r²SCAN+SOC run on CdAlSbSe in #160, free holes (remark: The undoped crystal's own electrons and holes change the coefficient by 10 μV/K or more up to 10¹⁸ per cm³ at 900 K, and the second set's often at heavier doping and lower temperature too. Those values hang on the gap, and on giving electrons and holes the same relaxation time. r2SCAN usually makes a gap too narrow. HSE06 gives these bands a gap of 1.06 eV) finished: peak relaxation-time-normalized power factor at 900 K with S at least 100 μV K⁻¹ in absolute value = 21 ×10¹⁰ W/(m K² s)